First-principles data

1. HfScTi₂P₂ (P4mm): MACE-MPA-0 (machine-learned potential) volume of the unit cell (Z = 1) 96.94 Å³